Calculated properties

CoTe2O5 in No. 62 / HSE06 hybrid DFT / computed direct band gap: 3.73 eV / computed electronic band gap Eg with SOC included: 3.64 eV
Na5PS4Cl2 in No. 38 / r2SCAN meta-GGA / computed direct band gap: 3.16 eV